First-principles data

Ho2SiO4S (space group No. 57) | DFT-r2SCAN | minimum Si–O interatomic distance: 1.63 angstrom | minimum Ho–O interatomic distance: 2.29 angstrom | minimum Ho–S interatomic distance: 2.70 angstrom